DFT results

## Pt8Ga (I4/mmm)
DFT-r2SCAN results
conventional cell volume (18 atoms): 272.2 Å³

## Ru3Cu (P-6m2)
DFT-PBEsol results
cell volume (Z = 1): 52.17 Å³